Calculated properties

r²SCAN+rVV10 run on Au1 Ga1 Te2 (Ibam, orthorhombic) finished: normalized first moment of the occupied Te 5s projected density of states about EF = -11.20 eV, 5p orbital population per Te atom (occupied states) = 4.2, normalized first moment of the occupied Te 5p projected density of states about EF = -2.87 eV
MS0 run on Ag1 Cu1 S1 Se2 Si1 (P21, monoclinic) (remark: doubtful: it includes the strain energy of another functional's geometry) finished: ΔE_mix vs. Cmc21 Cu2SiSSe2 and Cmc21 Ag2SiSSe2 = 4.731 meV per atom
PET-OMAD-S (machine-learned potential) run on Ga1 Li1 S1 Te1 (I212121, orthorhombic) finished: lowest zone-centre optic mode frequency (negative when imaginary) = 67.88 cm⁻¹
LDA run on S2 Se1 Sn1 Te1 V1 (Cm, monoclinic), in the NbSnTeS2Se lattice finished: DOS near EF (about ±0.4 eV) = 0.623 states/eV per atom, spin polarization near EF = 36.95 %, largest local spin magnetic moment μ_spin = 0.967 Bohr magnetons
HSE06 + SOC run on InAs0.4375P0.5625/In0.4375Al0.5625As on InP(001) finished: barrier height for electrons going from InAs0.4375P0.5625 to In0.4375Al0.5625As = 0.521 eV, barrier height for holes going from InAs0.4375P0.5625 to In0.4375Al0.5625As = 0.110 eV, calculated band gap Eg of InAs0.4375P0.5625 = 0.896 eV, calculated band gap Eg of In0.4375Al0.5625As = 1.53 eV
GFN1-xTB (tight binding) run on Ga5P4Sb (I-4m2), on the lattice of In5P4Sb (remark: without LO-TO splitting) finished: ω_max(Γ) = 262 cm⁻¹
MS2 run on Cu1 Ga4 Ni1 (Fmmm, orthorhombic), Au atom occupying a Ni lattice site (AuNi), sublattice concentration 1/4 (remark: doubtful: it includes the strain energy of another functional's geometry) finished: substitution energy E_sub = 0.73 eV
r²SCAN+rVV10 with HSE06 band edges run on titanium tetrafluoride (TiF4) (Pnma, orthorhombic), missing F atom (VF), Wyckoff 4c, x = 0.3, y = 0.25, z = 0.42 (remark: further charges may be stable) finished: unpaired-spin count for q = +1 = 0.00, unpaired-spin count for q = 0 = 1
r²SCAN with HSE06 band edges run on ScNbO4 (Pnc2), V on Sc's site finished: free-to-bound emission linewidth at 300 K (electron capture in charge state +2) = 0.64 eV
r2SCAN run on τ4-FeAl3Si2 (Pbcn, orthorhombic), (010) surface plane, Si-terminated, with Al beneath finished: tensile surface stress τ averaged over in-plane directions = 2.7 N/m
r2SCAN run on MoIn4 (Im-3m) finished: free-carrier plasma frequency = 1.16 eV, √⟨v_F²⟩ = 4.37 ×10⁵ m/s, product of resistivity and mean free path = 173 ×10⁻¹⁶ Ω m²
rVV10 run on Mo2S3Se (Pmc21), sheet, 1 layer finished: cleavage energy = 0.46 J m⁻²
PBEsol run on Ca3Hf2TaN6 (C2/m), (100) surface, 13.9 Å film finished: work function = 2.03 eV
r2SCAN run on Cd2 H8 Li1 Rb3 (P-3m1, trigonal) finished: distance to the convex hull = 27 meV per atom, E_coh per atom = 1.98 eV per atom, crystallographic density Dx = 3.33 g/cm³
r2SCAN run on As2 Ti3 (Pnma, orthorhombic) finished: orbital-resolved DOS at EF for Ti 3d (eV⁻¹ per Ti atom) = 0.73, orbital-resolved DOS at EF for As 4s (eV⁻¹ per As atom) = 0.006, orbital-resolved DOS at EF for As 4p (eV⁻¹ per As atom) = 0.051
r2SCAN run on Al1 In2 Pd1 Pt2 Zr3 (Amm2, orthorhombic) finished: atomic volume = 18.9 A^3/atom
r²SCAN + SOC run on ordered Hf0.875Zr0.125O2 (P1, triclinic), hole-type charge carriers finished: largest ratio of power factor to scattering time at 300 K = 14 ×10¹⁰ W/(m K² s), largest ratio of power factor to scattering time at 600 K = 29 ×10¹⁰ W/(m K² s), largest ratio of power factor to scattering time at 900 K = 34 ×10¹⁰ W/(m K² s)
r2SCAN run on In1 P1 S1 Zn1 (R3m, rhombohedral) finished: shear elastic modulus = 32.5 GPa, Young's modulus of elasticity = 84.2 GPa, Poisson coefficient = 0.30, crystallographic density Dx = 4.40 g/cm³, bulk modulus (K) = 69.1 GPa, universal elastic anisotropy (AU) = 0.73
r²SCAN+rVV10 run on silver thioarsenate (Ag3AsS4) (Pmn21, orthorhombic) finished: enthalpy of formation = -0.14 eV per atom
r²SCAN+U+rVV10 run on Fr2 I6 Mo1 Na1 (Fm-3m, cubic) finished: average Bader volume of Fr = 45.6 Å³, average Bader volume of Na = 9.6 Å³, average Bader volume of Mo = 16.8 Å³, average Bader volume of I = 49.6 Å³
r²SCAN+rVV10 run on Cs3 I6 La1 (P42/m, tetragonal) finished: lanthanum electric field gradient (Vzz) = -2.25 ×10²¹ V/m², electric field gradient asymmetry η at the lanthanum nucleus = 0.48, magnitude of e²qQ/h at the La site = 11.2 MHz, position of the highest-frequency peak in the lanthanum NQR spectrum = 2.34 MHz
r2SCAN run on H2 Pa1 Si1 Tc1 (Cmcm, orthorhombic) finished: 3p orbital population per Si atom (occupied states) = 2.5, normalized first moment of the occupied Si 3p projected density of states about EF = -3.34 eV, 1s orbital population per H atom (occupied states) = 0.9, normalized first moment of the occupied H 1s projected density of states about EF = -6.18 eV
LDA run on chalcopyrite magnesium germanium arsenide, (100) in-plane biaxial strain of -1.2% finished: conduction-band effective mass = 0.06 m_0
r2SCAN run on La6 Mn1 S14 Sn2 (P3, trigonal) finished: electron density-of-states effective mass = 3.7 m_0, conduction-band effective DOS at 300 K = 1.8e+20 per cm³, separation between the lowest conduction band and the next one of the same spin = 0.08 eV, spin splitting between the conduction band edges = 0.08 eV, hole eff. mass = 5.7 m_0, density of states effective mass of holes = 5.6 m_0
r2SCAN run on K3 O6 Pr1 Tb2 (C2/m, monoclinic) (remark: 4f levels left out) finished: distance to the convex hull = 7 meV per atom, crystallographic density Dx = 5.51 g/cm³
r2SCAN run on Ba3 In3 Sn8 (Immm, orthorhombic) finished: free-carrier plasma frequency = 3.77 eV, √⟨v_F²⟩ = 6.71 ×10⁵ m/s, product of resistivity and mean free path = 25.4 ×10⁻¹⁶ Ω m², smallest principal plasma frequency = 2.92 eV, maximum Drude plasma frequency = 4.41 eV, resistivity–mean free path product along the best axis = 19.4 ×10⁻¹⁶ Ω m²
r²SCAN+rVV10 run on Hf6TeSe3 (Amm2) finished: DOS near EF (about ±0.2 eV) = 0.281 states/eV per atom
r²SCAN+rVV10 run on K1 Np1 Te2 (R-3m, rhombohedral) finished: distance to the convex hull = 0.0 meV per atom, E_coh per atom = 4.15 eV per atom, crystallographic density Dx = 5.99 g/cm³, energy of formation including the spin-orbit interaction = -1.378 eV per atom
HSE06 run on PdSe2 (P21/c), interstitial H finished: (+1/-1) CTL above the VBM = 0.65 eV, (+1/-1) CTL below the CBM = 0.39 eV
r²SCAN+rVV10 run on Cl4 Na1 O1 Os1 (C2/m, monoclinic) finished: monolayer electron affinity χ = 6.37 eV, layer thickness d (between outermost atomic centres) = 3.26 Å, stacking period per layer in the parent crystal = 5.83 Å, shortest interlayer contact distance d_min = 3.53 Å
r²SCAN+rVV10 run on SnxLa1−xTe (x = 0.733) (Fm-3m, cubic), statistically disordered mixed crystal (remark: The cell didn't keep the structure that is given, since its atoms moved up to 1.9 Å from their sites, so its values are those of a distorted form) finished: enthalpy of formation = -0.68 eV per atom
PBEsol run on Au1 Si1 Sr1 (P-6m2, hexagonal) finished: lowest zone-centre optic mode frequency (negative when imaginary) = 98.62 cm⁻¹, phonon-limited in-plane resistivity ρab at 300 K = 16.98 μΩ·cm, phonon-induced electrical resistivity in the c direction at 300 K = 91.44 μΩ·cm, electron-phonon mass enhancement parameter λ = 0.470, conduction-electron mean free path at 300 K = 6.365 nm